{"compound": "SrIr3Cu2", "space_group": "P6/mmm", "method": "DFT-r2SCAN", "conventional cell volume (6 atoms) [Å³]": 100.5}
{"compound": "Ag2HgSiTe3Se", "space_group": "Cm", "method": "r²SCAN+rVV10", "conventional cell volume [Å³]": 468.8, "number of atoms in the cell": 16}